First-principles data

crystal; symmetry; method; result
Mn₃O₂(OH)₂; I2₁3, #199; r²SCAN+U; "unit-cell volume 428.8 Å³; number of atoms in the cell 36"
Y2OS2; Ibam; DFT (LDA); "unit-cell volume 364.7 Å³; number of formula units Z 4"
Cr₂SiO₆; P4₂/mnm, #136; DFT-r2SCAN; "unit-cell volume (18 atoms) 159.3 Å³; volume per atom 8.850 Å³"
BaCa₂Hg₄; Immm, #71; DFT-HSE06; unit-cell volume (Z = 2) 430.5 Å³
K₂TlCl₃; Immm, #71; DFT (LDA); "unit-cell volume 347.9 Å³; number of atoms in the cell 12"
Ni₂GeSi; Pmn2₁, #31; DFT-PBEsol; "unit-cell volume 99.72 Å³; number of formula units Z 2"
Cd₂PCl; R3m, #160; DFT-PBEsol; unit-cell volume (hexagonal axes, Z = 3) 326.2 Å³
Cd2ZnSe3; P3m1; DFT-r2SCAN; "unit-cell volume 160.4 Å³; number of formula units Z 1"
Cu₃Ag₃Sn₃GeSi₆P₁₂; R3m, #160; DFT-HSE06; "unit-cell volume (hexagonal axes) 1591 Å³; number of formula units Z 3"
L12 Ag₃Au; -; WC; unit-cell volume (Z = 1) 67.76 Å³
SrNbO₃; Imma, #74; SevenNet-l3i5 (machine-learned potential); unit-cell volume (Z = 4) 271.6 Å³
Mn₂V₄O₁₃; C2/m, #12; r²SCAN+U; unit-cell volume (Z = 2) 467.4 Å³
PdPtZn₁₀; C2/m, #12; DFT-r2SCAN; "unit-cell volume 334.0 Å³; number of formula units Z 2; volume per atom 13.92 Å³"
Mg₂SSe; P4̄m2, #115; MACE-MPA-0 (machine-learned potential); "unit-cell volume 101.2 Å³; number of formula units Z 1"
Sn₁₂As₂P₇; P3m1, #156; DFT-r2SCAN; "unit-cell volume 493.9 Å³; number of formula units Z 1"
Ru₅Si; P2/m, #10; PET-OMat-S (machine-learned potential); "unit-cell volume 82.09 Å³; number of atoms in the cell 6"